At the r2SCAN+rVV10 level, Ga₂AsP(100) [zincblende (110)]/Si(100), lattice match 3 shows a shortest interfacial contact distance of 2.34 Å.

According to DFT (r2SCAN), CuInTiTe₃ [P2₁/m] has an atomic volume of 27.0 Å³ per atom.

At the r2SCAN+U level, Mg5Ni3O8 [R-3m] (at 300 K) shows an upper cut-off frequency enclosing 50% of the integrated spectral thermal conductivity κ(ω) for 100 nm grains of 156 1/cm and an upper cut-off frequency enclosing 90% of the integrated spectral thermal conductivity κ(ω) for 100 nm grains of 388 1/cm.

At the HSE06 with spin–orbit coupling level, p-type transport in LuBiO₂ [R3̄m] shows a Seebeck coefficient α for a doping density of 1e+18/cm³ at 900 K of -2 μV K⁻¹, a Seebeck coefficient α for a doping density of 1e+19/cm³ at 900 K of -2 μV K⁻¹, a Seebeck coefficient α for a doping density of 1e+20/cm³ at 900 K of -2 μV K⁻¹ and a Seebeck coefficient α for a doping density of 1e+21/cm³ at 900 K of -3 μV K⁻¹.

At the DFT (r2SCAN) level, ScPd8Ga2 [C2/m] shows a Sc 3d contribution to N(EF) in states per eV per Sc atom of 0.44, a Pd 4d contribution to N(EF) in states per eV per Pd atom of 0.24, a Ga 4s contribution to N(EF) in states per eV per Ga atom of 0.11 and a Ga 4p contribution to N(EF) in states per eV per Ga atom of 0.36.

At the DFT (r2SCAN) level, CaSc₂Si₂ [Pmmn] shows a density of 2.70 g cm⁻³, a signed distance to the hull of all other phases (positive above) of 61 meV per atom, a cohesive energy of 4.58 eV/atom and a density of states at the Fermi level of 0.51 per eV per atom.

At the hybrid DFT (HSE06) level, Ca₂NiSbO₆ [P1̄] shows a max abs(m) in Ni atomic spheres of 0.97 μB.

According to DFT (r2SCAN), La2Ir3CuSb4 [P-4m2] has an ε2 at 3 eV excluding the intraband (Drude) term of 11 and an ε2 at 5 eV excluding the intraband (Drude) term of 8.4.

According to DFT (r2SCAN), Sr2CaBN3 [P4/mmm] has an electronic dielectric permittivity εel (r2SCAN meta-GGA) of 5.04.

At the HSE06 with spin–orbit coupling level, NaBeSb [P6₃/mmc] shows an intrinsic a-axis thermopower at 900 K of 255 μV K⁻¹ and a c-axis Seebeck coefficient αc (undoped, T = 900 K) of -849 μV K⁻¹.

At the r2SCAN with HSE06 band edges level, F_O in ordered Hg₀.₅Cd₀.₅O [R3̄m] (remark: further charges may be stable) shows an emission FWHM at 300 K for hole capture in charge state 0 of 0.49 eV.

At the DFT (PBEsol) level, the (010) surface of Mg2Cd2HgS5 [Cm] (4.1 Å film) shows a surface energy σ of 0.40 J/m².